First-principles data

| crystal | space group | theory | mean linear thermal expansion coefficient at 300 K from r2SCAN [×10⁻⁶ K⁻¹] | average linear thermal expansion coefficient from 300 to 1000 K calculated with r2SCAN [×10⁻⁶ K⁻¹] | mode-averaged Grüneisen parameter at 300 K calculated with the r²SCAN functional | (∂P/∂T)_V at 300 K (r2SCAN) [MPa/K] |
|---|---|---|---|---|---|---|
| Tm2Ir9B6 | P6/mmm | r2SCAN, quasi-harmonic to first order | 6.3 | 7.2 | 1.93 | 4.84 |